Simulation summary

formula, space group, system, theory, remark, result
YBi2F11, "Ibam, no. 72", -, DFT-r2SCAN, -, formation energy -2.8 eV atom⁻¹
Hf2Pd2GaSb, "I-42d, no. 122", at 600 K, DFT-r2SCAN, -, κ_L along a 4.9 W/mK; phonon thermal conductivity along b 4.9 W/mK; lattice thermal conductivity along the c axis 4.7 W/mK
K2HfH6(10-10), "P-62m, no. 189", 5.4 Å film, DFT-HSE06, -, film thickness measured between the outermost atomic centers 3.443 Å; minimum distance between any two atoms 1.950 Å
Na3NpO4(OH)2, "Fdd2, no. 43", CB electrons, r²SCAN+SOC, "The undoped crystal's own electrons and holes change the coefficient by 10 μV/K or more up to 10²⁰ per cm³ at 900 K, and the second set's often at heavier doping and lower temperature too. Those values, of which some even have their sign reversed, hang on the gap, and on giving electrons and holes the same relaxation time. r2SCAN usually makes a gap too narrow. HSE06 gives these bands a gap of 3.14 eV; The electrons are so heavy that they may hop rather than move in bands, which the calculation assumes", thermopower S with 1e+19 carriers/cm³ at 600 K -618 μV K⁻¹; thermopower S with 1e+20 carriers/cm³ at 600 K -419 μV K⁻¹; thermopower S with 1e+21 carriers/cm³ at 600 K -214 μV K⁻¹
Ba3Lu2O6, I4/mmm, electrons, HSE06+SOC, -, maximum S²σ/τ at 300 K 5.6 ×10¹⁰ W/(m K² s); maximum S²σ/τ at 600 K 11 ×10¹⁰ W/(m K² s); maximum S²σ/τ at 900 K 17 ×10¹⁰ W/(m K² s)
Y6SnAs2Te3, "C2/m, no. 12", -, r²SCAN+rVV10, -, elastic modulus c11 156 GPa; elastic modulus c12 22.2 GPa; elastic modulus c13 28.0 GPa; elastic modulus c22 125 GPa; elastic modulus c23 61.7 GPa; elastic modulus c33 117 GPa
AgCd2GaSe2S2, Cm, (001) surface, r²SCAN+rVV10, -, γ_surf 0.4 J m⁻²
VPt8, I4/mmm, -, DFT-r2SCAN, -, modulus of elasticity in shear 89 GPa; modulus of elasticity in tension 240 GPa
KMoPO5Cl, "P4/nmm, no. 129", "Si replacing P (Si_{P}), 1 in 4", DFT-r2SCAN, -, substitution energy E_sub -0.9 eV
SrCa2Ga4, Immm, -, HSEsol, -, D(E) averaged from about 0.2 eV below to about 0.2 eV above E_F 0.425 states/eV per atom
CaEu(OH)2I2, Cm, -, r²SCAN+U, -, site-averaged Eu spin moment (incl. induced contributions) 6.99 μ_B
CaAsSe3, "P1, no. 1", -, r²SCAN+rVV10 shifted to the HSE06 gap, -, RI at 589 nm (vibration direction 43° from a) 3.15; refractive index n for 589 nm light polarised at 14° to the c axis 3.53; real part of the refractive index at 589 nm with the electric field 41° off the b axis 4.14
Sr3AgIn3, C2/m, -, DFT-r2SCAN, -, modulus of elasticity in shear 15.1 GPa; modulus of elasticity in tension 39.2 GPa; lateral contraction ratio ν 0.30; density 5.26 g cm⁻³; hydrostatic bulk modulus 31.8 GPa; Ranganathan–Ostoja-Starzewski anisotropy index 1.2
YScAu2Ga2, "P-3m1, no. 164", -, DFT-r2SCAN, -, modulus of elasticity in shear 56.8 GPa; modulus of elasticity in tension 144 GPa; lateral contraction ratio ν 0.27; density 9.45 g cm⁻³; hydrostatic bulk modulus 100 GPa; Ranganathan–Ostoja-Starzewski anisotropy index 0.40
BiSbTe3, "Pmn21, no. 31", -, rVV10, -, calculated band-gap energy 0.4 eV
Na3CeU2Se6, "C2/m, no. 12", -, r²SCAN+rVV10, -, absolute difference between majority- and minority-spin VBM energies 2.19 eV; energy of the other spin channel's band edge above the conduction band minimum 0.44 eV